When La3Ni8Au (#160) is calculated with r2SCAN, the NN Ni–Ni separation is 2.50 Å, the shortest La–Ni bond length is 2.85 Å and the shortest Ni–Au bond length is 2.87 Å.